Simulation summary

r2SCAN50 gives ordered Hg<sub>0.5</sub>Zn<sub>0.5</sub>Se in I-42d, #122 a unit cell volume of 404.7 Å³ and a number of atoms in the cell of 16.